orthorhombic TiCrAs (Pnma) | r2SCAN | Ti 3d electron count per atom (filled states) 3.0 | titanium 3d band centre (filled states only, Fermi level at zero) -2.08 eV | Cr 3d electron count per atom (filled states) 5.2 | chromium 3d band centre (filled states only, Fermi level at zero) -2.37 eV | As 4s electron count per atom (filled states) 1.5 | arsenic 4s band centre (filled states only, Fermi level at zero) -12.60 eV
monoclinic NaCaBrCl$_2$ (P2$_1$/m) | r²SCAN+rVV10 | Br 4p electron count per atom (filled states) 5.7 | occupied Br 4p band center relative to the valence band maximum -0.99 eV | Cl 3p electron count per atom (filled states) 5.8 | occupied Cl 3p band center relative to the valence band maximum -1.37 eV
hexagonal Co$_6$Sn$_4$B (P6$_3$/mmc) | r2SCAN | Co 3d electron count per atom (filled states) 8.0 | cobalt 3d band centre (filled states only, Fermi level at zero) -1.81 eV | Sn 5s electron count per atom (filled states) 1.4 | tin 5s band centre (filled states only, Fermi level at zero) -8.01 eV | Sn 5p electron count per atom (filled states) 2.7 | tin 5p band centre (filled states only, Fermi level at zero) -3.78 eV
C10H6Cl2N2S2 (P-1) | r²SCAN+rVV10 | C 2p electron count per atom (filled states) 2.6 | occupied C 2p band center relative to the valence band maximum -5.38 eV | H 1s electron count per atom (filled states) 0.7 | occupied H 1s band center relative to the valence band maximum -6.09 eV | N 2p electron count per atom (filled states) 3.5 | occupied N 2p band center relative to the valence band maximum -3.81 eV
rhombohedral ScMgB (R-3m) | r2SCAN | Sc 3d electron count per atom (filled states) 1.9 | scandium 3d band centre (filled states only, Fermi level at zero) -1.66 eV | B 2p electron count per atom (filled states) 2.6 | boron 2p band centre (filled states only, Fermi level at zero) -3.87 eV
rhombohedral LaNiCuZn (R3m) | r2SCAN | La 5d electron count per atom (filled states) 2.5 | lanthanum 5d band centre (filled states only, Fermi level at zero) -2.34 eV | La 4f electron count per atom (filled states) 0.2 | lanthanum 4f band centre (filled states only, Fermi level at zero) -1.87 eV | Ni 3d electron count per atom (filled states) 9.0 | nickel 3d band centre (filled states only, Fermi level at zero) -1.77 eV
orthorhombic WRu$_3$ (Imm2) | r2SCAN | W 5d electron count per atom (filled states) 4.8 | tungsten 5d band centre (filled states only, Fermi level at zero) -3.16 eV | Ru 4d electron count per atom (filled states) 7.2 | ruthenium 4d band centre (filled states only, Fermi level at zero) -3.07 eV
NiPtSe4 (P2/m) | r²SCAN+rVV10 | Ni 3d electron count per atom (filled states) 8.6 | nickel 3d band centre (filled states only, Fermi level at zero) -2.83 eV | Pt 5d electron count per atom (filled states) 8.4 | platinum 5d band centre (filled states only, Fermi level at zero) -4.41 eV | Se 4p electron count per atom (filled states) 4.3 | selenium 4p band centre (filled states only, Fermi level at zero) -3.84 eV
hexagonal SnNbSe$_2$ (P-6m2) | r2SCAN | Se 4p electron count per atom (filled states) 4.3 | selenium 4p band centre (filled states only, Fermi level at zero) -3.54 eV
monoclinic La$_4$IrPt (C2/m) | r2SCAN | La 5d electron count per atom (filled states) 2.1 | lanthanum 5d band centre (filled states only, Fermi level at zero) -1.95 eV | La 4f electron count per atom (filled states) 0.2 | lanthanum 4f band centre (filled states only, Fermi level at zero) -2.32 eV | Ir 5d electron count per atom (filled states) 7.9 | iridium 5d band centre (filled states only, Fermi level at zero) -2.87 eV
hexagonal Sr$_3$AuSn$_3$Bi$_2$ (P-62m) | r²SCAN+rVV10 | Bi 6s electron count per atom (filled states) 1.8 | bismuth 6s band centre (filled states only, Fermi level at zero) -11.03 eV | Bi 6p electron count per atom (filled states) 4.1 | bismuth 6p band centre (filled states only, Fermi level at zero) -2.36 eV
Cs2KCuF6 (Fm-3m) | r2SCAN | Cs 5p electron count per atom (filled states) 5.9 | occupied Cs 5p band center relative to the valence band maximum -4.87 eV | K 3p electron count per atom (filled states) 6.0 | occupied K 3p band center relative to the valence band maximum -10.14 eV | Cu 3d electron count per atom (filled states) 8.7 | occupied Cu 3d band center relative to the valence band maximum -2.93 eV
orthorhombic La$_6$Pd$_2$Al (Immm) | r2SCAN | Al 3p electron count per atom (filled states) 2.1 | aluminum 3p band centre (filled states only, Fermi level at zero) -1.43 eV
C8H20N14Ni (P-1) | r²SCAN+rVV10 | H 1s electron count per atom (filled states) 0.6 | occupied H 1s band center relative to the valence band maximum -6.18 eV
rhombohedral RbYPo$_2$ (R-3m) | r²SCAN+rVV10 | Rb 4p electron count per atom (filled states) 6.0 | occupied Rb 4p band center relative to the valence band maximum -11.46 eV | Y 4d electron count per atom (filled states) 1.8 | occupied Y 4d band center relative to the valence band maximum -2.10 eV | Po 6p electron count per atom (filled states) 4.8 | occupied Po 6p band center relative to the valence band maximum -1.77 eV
monoclinic MnRh$_2$IrS$_8$ (P2/m) | r2SCAN | Mn 3d electron count per atom (filled states) 5.8 | manganese 3d band centre (filled states only, Fermi level at zero) -2.33 eV | Rh 4d electron count per atom (filled states) 7.9 | rhodium 4d band centre (filled states only, Fermi level at zero) -3.94 eV | Ir 5d electron count per atom (filled states) 7.5 | iridium 5d band centre (filled states only, Fermi level at zero) -4.44 eV
rhombohedral CsPaBr$_6$ (R-3m) | r²SCAN+rVV10 | Cs 5p electron count per atom (filled states) 6.0 | occupied Cs 5p band center relative to the valence band maximum -7.14 eV | Pa 6d electron count per atom (filled states) 2.6 | Pa 5f electron count per atom (filled states) 1.6 | occupied Pa 5f band center relative to the valence band maximum -1.05 eV | Br 4p electron count per atom (filled states) 5.2
monoclinic Na₃CuSnSe₄ (P2₁/c) | r²SCAN+rVV10 | Cu 3d electron count per atom (filled states) 9.8 | occupied Cu 3d band center relative to the valence band maximum -1.32 eV | Sn 5s electron count per atom (filled states) 1.3 | occupied Sn 5s band center relative to the valence band maximum -8.43 eV | Sn 5p electron count per atom (filled states) 2.1 | Se 4p electron count per atom (filled states) 4.9
cubic Rb$_2$MnCl$_6$ (Fm-3m) | r²SCAN+U+rVV10 | Rb 4p electron count per atom (filled states) 6.0 | occupied Rb 4p band center relative to the valence band maximum -8.43 eV | Mn 3d electron count per atom (filled states) 5.0 | occupied Mn 3d band center relative to the valence band maximum -3.85 eV | Cl 3p electron count per atom (filled states) 5.5 | occupied Cl 3p band center relative to the valence band maximum -1.56 eV
monoclinic K(H$_2$SeO$_3$)(HSeO$_3$) (P2$_1$/c) | r²SCAN+rVV10 | O 2p electron count per atom (filled states) 4.9 | occupied O 2p band center relative to the valence band maximum -2.68 eV
Ce(CN2)F (Cmcm) | r2SCAN | Ce 5d electron count per atom (filled states) 1.1 | occupied Ce 5d band center relative to the valence band maximum -5.78 eV | Ce 4f electron count per atom (filled states) 1.2 | occupied Ce 4f band center relative to the valence band maximum -0.27 eV | C 2p electron count per atom (filled states) 1.9 | occupied C 2p band center relative to the valence band maximum -6.76 eV
orthorhombic ordered Ga$_{0.5}$Al$_{0.5}$Br$_2$ (Pnna) | r²SCAN+rVV10 | Ga 4s electron count per atom (filled states) 2.0 | occupied Ga 4s band center relative to the valence band maximum -2.50 eV | Ga 4p electron count per atom (filled states) 0.8 | Al 3p electron count per atom (filled states) 1.6 | Br 4p electron count per atom (filled states) 5.3 | occupied Br 4p band center relative to the valence band maximum -1.88 eV
tetragonal ScZrTiAl (P4/nmm) | r2SCAN | Sc 3d electron count per atom (filled states) 1.9 | scandium 3d band centre (filled states only, Fermi level at zero) -1.14 eV | Zr 4d electron count per atom (filled states) 3.3 | zirconium 4d band centre (filled states only, Fermi level at zero) -1.40 eV | Ti 3d electron count per atom (filled states) 2.9 | titanium 3d band centre (filled states only, Fermi level at zero) -1.19 eV
RbPbNbSe4 (P21/m) | r²SCAN+rVV10 | Se 4p electron count per atom (filled states) 4.6 | occupied Se 4p band center relative to the valence band maximum -1.66 eV
orthorhombic MgPd$_3$Ga (Cmcm) | r2SCAN | Pd 4d electron count per atom (filled states) 9.4 | palladium 4d band centre (filled states only, Fermi level at zero) -3.15 eV | Ga 4s electron count per atom (filled states) 1.2 | gallium 4s band centre (filled states only, Fermi level at zero) -7.26 eV | Ga 4p electron count per atom (filled states) 2.4 | gallium 4p band centre (filled states only, Fermi level at zero) -3.74 eV
monoclinic PdInGa$_3$ (P2$_1$/m) | r2SCAN | Pd 4d electron count per atom (filled states) 9.2 | palladium 4d band centre (filled states only, Fermi level at zero) -4.05 eV | In 5s electron count per atom (filled states) 1.2 | indium 5s band centre (filled states only, Fermi level at zero) -4.86 eV | In 5p electron count per atom (filled states) 1.7 | indium 5p band centre (filled states only, Fermi level at zero) -3.85 eV
hexagonal Zr₄InSiC₂ (P6̄m2) | r2SCAN | Si 3p electron count per atom (filled states) 2.8 | silicon 3p band centre (filled states only, Fermi level at zero) -2.61 eV | C 2p electron count per atom (filled states) 3.3 | carbon 2p band centre (filled states only, Fermi level at zero) -3.25 eV
trigonal CaCrNpO$_6$ (P-31c) | r²SCAN+U | O 2p electron count per atom (filled states) 4.7 | occupied O 2p band center relative to the valence band maximum -3.37 eV
monoclinic KLiMn$_2$Si$_4$O$_{12}$ (C2/m) | r²SCAN+U | K 3p electron count per atom (filled states) 6.0 | occupied K 3p band center relative to the valence band maximum -13.16 eV | Mn 3d electron count per atom (filled states) 4.9 | occupied Mn 3d band center relative to the valence band maximum -2.95 eV | Si 3p electron count per atom (filled states) 0.9 | occupied Si 3p band center relative to the valence band maximum -6.45 eV
hexagonal Zr$_5$Si$_3$B (P6$_3$/mcm) | r2SCAN | Zr 4d electron count per atom (filled states) 3.1 | zirconium 4d band centre (filled states only, Fermi level at zero) -2.00 eV | Si 3p electron count per atom (filled states) 3.0 | silicon 3p band centre (filled states only, Fermi level at zero) -2.54 eV | B 2p electron count per atom (filled states) 2.3 | boron 2p band centre (filled states only, Fermi level at zero) -2.17 eV
Cu4OF6 (P42/nmc) | r²SCAN+U | Cu 3d electron count per atom (filled states) 9.1 | occupied Cu 3d band center relative to the valence band maximum -2.69 eV | O 2p electron count per atom (filled states) 5.2 | occupied O 2p band center relative to the valence band maximum -2.63 eV | F 2p electron count per atom (filled states) 5.7 | occupied F 2p band center relative to the valence band maximum -2.92 eV
orthorhombic Ba$_2$Pd$_5$As$_4$ (Fmmm) | r2SCAN | Ba 5p electron count per atom (filled states) 6.0 | barium 5p band centre (filled states only, Fermi level at zero) -13.90 eV | Pd 4d electron count per atom (filled states) 9.3 | palladium 4d band centre (filled states only, Fermi level at zero) -3.22 eV | As 4s electron count per atom (filled states) 1.7 | arsenic 4s band centre (filled states only, Fermi level at zero) -11.42 eV